formula & space group & method & result \\
\hline
Rb2SbBr5 & Pnma & r2SCAN+rVV10 & conventional cell volume 1147 Å³; number of formula units Z 4 \\
cadmium(II) chloride (CdCl$_2$) & R$\bar{3}$m, no. 166 & PBE+D3(BJ) & conventional cell volume (hexagonal axes) 226.4 Å³; number of formula units Z 3 \\
AlH3 & R-3c & r²SCAN & conventional cell volume (hexagonal axes, Z = 6) 198.5 Å³ \\
Mg1 Pd4 Sb3 Sr2 & P$\bar{4}$m2, no. 115 & PET-MAD-S 1.6 (machine-learned potential) & conventional cell volume 227.5 Å³; number of atoms in the cell 10; volume per atom 22.75 Å³ \\
La1 O1 Sb1 Zn1 & P4/nmm, no. 129 & LDA & conventional cell volume (Z = 2) 160.8 Å³ \\
TiRuRhMg & F-43m & revTPSS & conventional cell volume 229.7 Å³; number of atoms in the cell 16; volume per atom 14.36 Å³ \\
GePdO2 & P4/mmm & GGA-PBE & conventional cell volume (4 atoms) 51.77 Å³ \\
In1 O3 Sc1 & R3c, no. 161 & r²SCAN & conventional cell volume (hexagonal axes) 369.6 Å³; number of formula units Z 6 \\
Co1 La1 Ru1 Si2 & I$\bar{4}$m2, no. 119 & r²SCAN & conventional cell volume 169.9 Å³; number of atoms in the cell 10 \\
Al3 B2 Li1 O8 & Pmc2$_1$, no. 26 & r²SCAN & conventional cell volume 226.5 Å³; number of atoms in the cell 28 \\
SrAuBi & P63mc & r²SCAN & conventional cell volume (Z = 2) 179.5 Å³ \\
Cu1 Li1 Ru2 & P$\bar{3}$m1, no. 164 & r2SCAN+rVV10 & conventional cell volume 108.2 Å³; number of atoms in the cell 8 \\
Bi1 Ca1 Co1 O5 & P2$_1$/c, no. 14 & r2SCAN+U & conventional cell volume 485.8 Å³; number of formula units Z 4; volume per atom 15.18 Å³ \\
Cd1 O1 Se1 Zn1 & I2$_1$2$_1$2$_1$, no. 24 & GGA-PBE & conventional cell volume (16 atoms) 311.7 Å³ \\
B5 Ca3 La3 O15 & P6$_3$mc, no. 186 & r²SCAN & conventional cell volume (52 atoms) 612.6 Å³ \\
N2 Si1 Sr1 & P4/nmm, no. 129 & GGA-PBE & conventional cell volume 103.4 Å³; number of formula units Z 2 \\
nichromite (nickel chromite) & - & GGA-PBE & conventional cell volume (56 atoms) 578.5 Å³ \\
Ag1 Ca1 Se4 Sr1 Y1 & P2/m, no. 10 & SevenNet-l3i5 (machine-learned potential) & conventional cell volume 213.9 Å³; number of atoms in the cell 8 \\
Hf1 Mg1 O6 Sc1 Y1 & R3, no. 146 & MACE-MPA-0+D3(BJ) (machine-learned potential) & conventional cell volume (hexagonal axes, 30 atoms) 365.5 Å³ \\
Y2In3AlN6 & Cm & GGA-PBEsol & conventional cell volume 302.5 Å³; number of formula units Z 2; volume per atom 12.61 Å³ \\
Ir2 La3 Ni1 Zn3 & P$\bar{6}$2m, no. 189 & MS-B86bl & conventional cell volume 182.5 Å³; number of formula units Z 1 \\
rock-salt silver(I) bromide & - & r²SCAN & conventional cell volume (Z = 4) 193.6 Å³; volume per atom 24.20 Å³ \\
Li1 Mn2 N1 Sn1 & P4/mmm, no. 123 & GGA-PBE & conventional cell volume (5 atoms) 63.05 Å³ \\
As4 Ba1 Mg2 Sr2 & C2/m, no. 12 & GGA-PBEsol & conventional cell volume 483.8 Å³; number of atoms in the cell 18 \\
SiSn & F-43m & GGA-PBEsol & conventional cell volume 215.5 Å³; number of formula units Z 4 \\
Ag8 Lu1 Rb1 Sb4 & C2/m, no. 12 & PET-OMAD-S (machine-learned potential) & conventional cell volume 614.8 Å³; number of atoms in the cell 28 \\
As2 Ba1 Co2 & I4/mmm, no. 139 & GGA-PBEsol & conventional cell volume (10 atoms) 187.9 Å³ \\
titania (TiO$_2$) & Pmmn, no. 59 & GGA-PBE & conventional cell volume (6 atoms) 77.52 Å³ \\
Ti4V5 & I4/mmm & GGA-PBEsol & conventional cell volume (18 atoms) 261.0 Å³ \\
Ge4 Te1 Y5 & Pmmn, no. 59 & r²SCAN & conventional cell volume 481.4 Å³; number of formula units Z 2; volume per atom 24.07 Å³ \\
Nb1 O4 V1 & P2$_1$2$_1$2$_1$, no. 19 & HSE06+D3 & conventional cell volume 269.0 Å³; number of formula units Z 4 \\
orthorhombic TlO4Cl & Pnma & HSE06 & conventional cell volume 433.2 Å³; number of formula units Z 4 \\